Calculated properties

MnCu$_4$S$_4$ (space group P$\bar{4}$3m) | r²SCAN | V$_{avg}$ (vs. Li, lower cutoff 0.05 V): 1.47 V | lithium storage capacity with a lower cutoff voltage of 0.05 V: 597 mAh/g | volume expansion on discharge to 0.05 V vs. Li metal: 78 %